DFT results

Within PBE+D3, T2-MgAl2C2 (space group P-3m1) is found to have a unit cell volume (5 atoms) of 56.71 Å³.